{"compound": "Ag2CdSiTe4", "space_group": "I-42m", "system": "temperature: 900, bands: hse06, carriers: holes, doping: 19", "method": "r2SCAN's bands fitted to HSE06's (with spin-orbit coupling)", "band-gap energy of the bands employed, from HSE06 with spin-orbit coupling (SOC) [eV]": 0.86}